First-principles data

[r2SCAN+U] RbFe(HPO3)2 (P63mc): E_hull = 26 meV per atom, volumetric mass density = 3.16 g/cm^3
[r²SCAN] orthorhombic La₂PdN (No. 63): wavelength of the dip in R(λ) = 500 nm, dip reflectivity R_dip = 31 %
[HSE12] hexagonal Ca₅Mg (No. 189), neutral vacancy on the calcium sublattice (V_Ca) (next to 9 Ca and 3 Mg), supercell of 36 atoms: average DOS within approximately ±0.4 eV of the Fermi level = 0.746 states/eV per atom
[r²SCAN] tetragonal NbMn₃Pt₁₂ (No. 123): Mn-projected spin moment magnitude from a calculation with spin-orbit coupling = 4.10 μ_B
[DFT-LDA] rhombohedral KBa₂TlI₆ (No. 146) (remark: doubtful: it includes the strain energy of another functional's geometry): ΔEf = -1.72 eV per atom
[M06-SX] MgCN2 (R-3m), -1% biaxial strain in the (11-20) plane: computed Eg^dir = 6.081 eV
[r²SCAN] tetragonal Mg₄Au₅Hg₂ (No. 139): mean atomic volume = 18.6 Å³/atom
[r²SCAN] rhombohedral Ca₄HfNb₃N₈ (No. 166): electronic density of states N(EF) with SO coupling = 0.30 per eV per atom, atomisation energy per atom including spin-orbit effects = 5.96 eV per atom